Calculated properties

With r²SCAN+SOC, we obtain for substitutional Bi on the Sb site in cubic AuSbSn (F-43m, #216) (site fraction 1/8) a substitution energy of 0.01 eV.
With r²SCAN+U, we obtain for monoclinic O4VZn2 (C2/m, #12) (for T = 300 K) a cubic forces at classical thermal displacements percent of harmonic of 17, a four phonon percent of heat carrying phonons scattering of 16 and a tunnelling percent of conductivity of 14.